Computed values

Q: What does r²SCAN give for K2CuMn2(SeH)Se3 (No. 39)?
A: The shear modulus of elasticity is 13 GPa and the Young's modulus E is 33 GPa.